Simulation summary

[r2SCAN with HSE06 band edges] NbB deposited on CdZnTe2 (001) (remark: this method failed its lab check): n-SBH = 1.04 eV, p-SBH = 0.43 eV
[r2SCAN+rVV10 with HSE06 band edges] P4/nmm PaAs2(001) on Fm-3m SnF3(100) (remark: this method failed a lab check: a barrier's change between two metals on one substrate): n-SBH = 0.89 eV, p-SBH = 3.08 eV
[r2SCAN+rVV10 with HSE06 band edges] interface between Pt3Sn (111) and HfSiO4 (101): n-SBH = 4.08 eV
[r2SCAN with HSE06 band edges] Ti3Pt5 on InAlAs2(110) (remark: this method failed its lab check): n-SBH = 0.49 eV, p-SBH = 0.88 eV
[r2SCAN with HSE06 band edges] CoAl deposited on SiGe (110) (remark: this method failed its lab check): n-SBH = 0.64 eV, p-SBH = 0.40 eV
[r2SCAN with HSE06 band edges] RuAl deposited on ZnSe (001) (remark: this method failed a lab check: a barrier's change between two contacts on one III–V crystal; this method failed a lab check: a barrier's change between two nitrides or other such compounds on Si or Ge): n-SBH = 1.10 eV, p-SBH = 1.19 eV
[r2SCAN+rVV10 with HSE06 band edges] interface between Ag (001) and Li3PO4 (010): n-SBH = 4.03 eV
[r2SCAN+rVV10 with HSE06 band edges] P6_3/mmc PtSb (10-10)/Fm-3m Li2Te (111) interface, fit 2 (remark: this method failed a lab check: a barrier's change between two metals on one substrate): n-SBH = 1.89 eV, p-SBH = 1.03 eV
[r2SCAN+rVV10 with HSE06 band edges] P6/mmm LaCu2(10-11) on Fm-3m CrN(100) (remark: this method failed a lab check: a barrier's change between two metals on one substrate): n-SBH = 0.51 eV, p-SBH = 1.11 eV
[r2SCAN+rVV10 with HSE06 band edges] Fm-3m Co (110)/Imma SiB3 (010) interface (remark: this method failed a lab check: a barrier's change between two metals on one substrate): n-SBH = 0.49 eV, p-SBH = 1.69 eV
[r2SCAN+rVV10 with HSE06 band edges] P4_2/mnm Ti2N (210)/C2/c SrAl4O7 (100) interface (remark: this method failed a lab check: a barrier's change between two metals on one substrate): n-SBH = 0.354 eV, p-SBH = 5.24 eV
[r2SCAN with HSE06 band edges] YIr on 6H-SiC(000-1) (remark: this method failed its lab check): n-SBH = 1.18 eV, p-SBH = 1.73 eV
[hybrid DFT (HSE06)] Ga in place of Si at the interface of NiSi(101) on Si(111), 1.95×10¹⁴ per cm² (remark: an idealized interface; the same calculation in r2SCAN failed its lab check): electron SBH = 0.66 eV, barrier height for hole injection from the contact = 0.50 eV
[r2SCAN+rVV10 with HSE06 band edges] interface between Tl (0001) and ZnWO4 (010): n-SBH = 0.369 eV
[r2SCAN with HSE06 band edges] ZrN on SiGe(110) (remark: this method failed its lab check): n-SBH = 0.71 eV, p-SBH = 0.32 eV
[r2SCAN+rVV10 with HSE06 band edges] P6_3/mmc Zn (0001)/Fm-3m MgO (100) interface (remark: this method failed a lab check: a barrier's change between two metals on one substrate): n-SBH = 3.46 eV, p-SBH = 3.23 eV
[r2SCAN with hybrid band edges] Ta0.6Al0.4O1.8N0.2 gate dielectric on 4H-SiC (remark: a learned potential made the glass; this method failed a lab check: barrier for electrons): conduction band discontinuity (Ta0.6Al0.4O1.8N0.2 minus 4H-SiC) = 0.389 eV
[r2SCAN+rVV10 with HSE06 band edges] I4/mcm Fe2B (001)/I-42m Zr3GeO8 (001) interface (remark: this method failed a lab check: a barrier's change between two metals on one substrate): n-SBH = 1.95 eV, p-SBH = 3.76 eV
[r2SCAN+rVV10 with HSE06 band edges] P-3m1 HfTe2 (0001)/P6_3mc CdBr2 (0001) [4H polytype] interface (remark: this method failed a lab check: a barrier's change between two metals on one substrate): n-SBH = 0.888 eV, p-SBH = 3.00 eV
[r2SCAN with HSE06 band edges] TiN deposited on ZnTe (001) (remark: this method failed a lab check: a barrier's change between two contacts on one III–V crystal; this method failed a lab check: a barrier's change between two nitrides or other such compounds on Si or Ge): n-SBH = 1.40 eV, p-SBH = 0.56 eV
[r2SCAN with HSE06 band edges] ZrZn deposited on Ge (110) (remark: this method failed its lab check): n-SBH = 0.50 eV, p-SBH = 0.16 eV
[r2SCAN with HSE06 band edges] ScIr on H-terminated diamond(001) (remark: this method failed its lab check): n-SBH = 4.89 eV, p-SBH = 0.41 eV
[r2SCAN+rVV10 with HSE06 band edges] P-3m1 SiTe2(01-11) on Pnma GdAlO3(100) (remark: this method failed a lab check: a barrier's change between two metals on one substrate; 4f levels left out): n-SBH = 3.67 eV, p-SBH = 3.16 eV
[r2SCAN+rVV10 with HSE06 band edges] Cmcm HfTe5(010) on P-1 Bi4O7(010) (remark: this method failed a lab check: a barrier's change between two metals on one substrate): n-SBH = 1.41 eV, p-SBH = 0.678 eV